When RbCdCl2Br [P4/mmm] (on the lattice of CsCdCl2Br) is calculated with r²SCAN, the bulk modulus is 30 GPa. We ran r²SCAN on Zr5TaN6 [C2/m] and found that its reflectance (450 nm) is 82 %, its reflectance (550 nm) is 92 %, its reflectance (633 nm) is 94 % and its reflectance (650 nm) is 95 %. We ran r²SCAN on BaYAgO3 [P21/m] and found that its mean on site force constant (Ag) is 143 N/m, its mean on site force constant (Ba) is 111 N/m, its mean on site force constant (Y) is 207 N/m and its mean on site force constant (O) is 138 N/m. We ran r²SCAN on Rh2PdSi [P4/mmm] and found that its permittivity at 633 nm (ε1) is -9.5 and its permittivity at 633 nm (ε2) is 20.